Simulation summary

monoclinic Mg1 Mn1 O1 S1 (Cm) by MACE-MPA-0 (machine-learned potential) → unit-cell volume (Z = 2) 116.5 Å³, volume per atom 14.56 Å³
CaMn3Cl8 (R-3m) by r2SCAN+U+rVV10 → unit-cell volume (hexagonal axes, Z = 3) 863.3 Å³